{"compound": "MnZn12", "space_group": "Im-3", "method": "PBEsol", "net spin moment [μB per atom]": 0.2}
{"compound": "Sc6Zr2N", "space_group": "C2/c, no. 15", "method": "r2SCAN", "net spin moment [μB per atom]": 0.3}
{"compound": "VCo5Ga4", "space_group": "P4/mmm, no. 123", "method": "r2SCAN", "net spin moment [μB per atom]": 0.0}
{"compound": "Mo2RhCo5", "space_group": "Amm2, no. 38", "method": "PBEsol", "net spin moment [μB per atom]": 0.2}
{"compound": "K2InNpCl6", "space_group": "C2/m, no. 12", "method": "r2SCAN+rVV10", "net spin moment [μB per atom]": 0.4}
{"compound": "RbEuSe2", "space_group": "R-3m", "method": "r2SCAN", "net spin moment [μB per atom]": 1.5}
{"compound": "Cs2CeFe2O6", "space_group": "R-3m, no. 166", "method": "r2SCAN+U", "net spin moment [μB per atom]": 0.0}
{"compound": "Li2FeScO4", "space_group": "I-4m2, no. 119", "method": "r2SCAN+U", "net spin moment [μB per atom]": 0.0}